Simulation summary

PET-OMat-S (machine-learned potential) gives KRhS₂ [R3̄m] a lowest Γ-point phonon frequency excluding acoustic modes (imaginary reported as negative) of -89.87 1/cm.
r2SCAN gives MgCu8 [I4/mmm] a resistivity × MFP, worst axis of 8.63 ×10⁻¹⁶ Ω m².
r2SCAN gives Ba6AuZn2N [P21/c] a magnetic moment per atom of 0.0 μB per atom.
r²SCAN+rVV10 gives SrLaI₄ [C2/c] a number of electrons in occupied 5d states per La atom of 2.1, a number of electrons in occupied 4f states per La atom of 0.2, a normalized first moment of the occupied La 4f projected density of states about E_F of -2.70 eV, a number of electrons in occupied 5p states per I atom of 5.5 and a normalized first moment of the occupied I 5p projected density of states about E_F of -5.11 eV.
r2SCAN predicts that XA-type Fe₂NiAl has a shear elastic modulus of 99.7 GPa, a Young's modulus of 253 GPa, a Poisson's coefficient ν of 0.27, a mass density of 7.06 g/cm3, an inverse volume compressibility of 181 GPa and a universal elastic anisotropy index of 1.2.
r²SCAN+rVV10 predicts that C₁₅H₁₇AgN₂O₂S [P1̄] has a single-crystal elastic constant C24 of 0.3 GPa, a single-crystal elastic constant C25 of -1.6 GPa, a single-crystal elastic constant C26 of 0.6 GPa, a single-crystal elastic constant C34 of 0.0 GPa, a single-crystal elastic constant C35 of -2.4 GPa and a single-crystal elastic constant C36 of -1.2 GPa.
HSE06 + spin-orbit coupling gives electrons in Sr2ZnMoO6 [Fm-3m] a Seebeck coefficient S at T = 300 K and doping concentration 1e+18 cm⁻³ of -674 μV K⁻¹, a Seebeck coefficient S at T = 300 K and doping concentration 1e+19 cm⁻³ of -476 μV K⁻¹, a Seebeck coefficient S at T = 300 K and doping concentration 1e+20 cm⁻³ of -282 μV K⁻¹ and a Seebeck coefficient S at T = 300 K and doping concentration 1e+21 cm⁻³ of -114 μV K⁻¹.
r2SCAN predicts that the palladium–zinc anti-site defect pair in Pd₂Zn [Pnma] (charge: 0) has an E_f (close antisite pair) of 0.90 eV.
r2SCAN predicts that NbRu6Al5 [Cmmm] has a ħω_p of 4.52 eV, an rms Fermi velocity ⟨v_F²⟩^(1/2) of 3.95 ×10⁵ m/s, a product of resistivity and mean free path of 11.0 ×10⁻¹⁶ Ω m², an ω_p,min of 4.18 eV, a maximum plasma energy ħω_p of 4.82 eV and a ρλ along the most favorable axis of 10.4 ×10⁻¹⁶ Ω m².
r2SCAN predicts that Al at the Mg position complexed with Na at the Mg position in periclase (MgO) has a lowest energy found at a separation of 4.21 Å relative to the nearest-neighbor pair (charge state 0) of -0.13 eV.
r²SCAN+rVV10 predicts that monolayer SnSe2 on Tl(0001) has a W_ad (unrelaxed) of 0.752 J/m^2, an interlayer distance of 2.722 angstrom, a contact work function of 3.697 eV and a vacuum level shift on adding the 2D layer of 1.375 eV.
r2SCAN gives Hf₂Pt₃(110) [I4/mmm] (Hf₂Pt₃-terminated, with Hf₂Pt₃ beneath) a change in distance of the outermost Hf atoms from the slab midplane on relaxation of -0.04 angstrom.
r2SCAN gives La₃MnWO₆S₃ [P6₃/m] an electron effective mass of 32.00 mₑ.
r²SCAN+U+rVV10 gives CdI2-type MnI₂ a ratio of bulk modulus to shear modulus of 1.78, a compressional wave velocity of 2.58 km/s, a shear-wave speed c_s of 1.46 km/s, a Debye-averaged speed of sound of 1.63 km/s, a Debye temperature θ_D of 150 K and a κ_L,min of 0.29 W/m·K.
mBJ gives K5AgO2Po [P4/mmm] (remark: doubtful) a hole effective mass m_h* harmonically averaged over directions of 2.801 mₑ.
r²SCAN+rVV10 predicts that La2NiSnS6 [P21/c] has a site magnetic moment (max.) of 1.41 Bohr magnetons, a μ_0M_s of 0.00 T and an energy gain of the FM state over the most stable alternative spin configuration of -4 meV per magnetic atom.
vdW-DF2 gives BaSrIrMg [R3m] (-1.2% biaxial strain in the (0001) plane) a computed bandgap of 0.0 eV.
r2SCAN gives NaC₆ [P6/mmm] an electrical resistivity due to phonon scattering at 300 K in the direction of highest conductivity, calculated with r²SCAN of 6.27 uOhm cm, a resistivity anisotropy ρ_max/ρ_min (r2SCAN) of 18.71, a phonon-limited resistivity at 77 K from the Ziman formula (r2SCAN) of 0.45 uOhm cm, a r2SCAN phonon-limited TCR at 300 K of 0.573 % per K, a τ_Drude (300 K, r2SCAN) of 17.8 fs and a r2SCAN plasma frequency of 5.48 eV.
r²SCAN+rVV10 predicts that Nd₂O₃(011̄1) [P3̄m1]/MoSe₂(0001) [P6₃/mmc], coincidence cell 2 has a W_sep of 0.398 J/m^2, a shortest nearest-neighbour distance across the interface of 2.79 angstrom and an interface dipole barrier of -0.140 eV.
mBEEF gives ZnWN₂(112̄0) [P6₃/mmc] (7.2 Å film) a CBM depth below vacuum of 3.7 eV.
HSE06 gives C₁₃H₁₁Br₂N₂Sb [Cm] (+1.6% biaxial strain in the (001) plane, other dimensions held) a computed lowest direct band-gap energy E_dir of 3.002 eV, a strain energy E_s of 0.195 meV atom⁻¹ and a mean biaxial stress (tension positive) of 0.148 GPa.
PBEsol predicts that Ni₃Au₃Sn₂ [Pm] (+1.6% biaxial strain in the (001) plane) has a DOS near E_F (about ±0.2 eV) of 0.529 states/eV per atom, a strain energy E_s of 1.626 meV atom⁻¹ and a mean biaxial stress (tension positive) of 1.011 GPa.
HSE06 gives SbCl₂F [P2₁/c] a computed bandgap of 4.7 eV.
r²SCAN+U gives Sr₅Ca₃CoFe₇O₂₄ [Cm] a volume of 11 Å3/atom.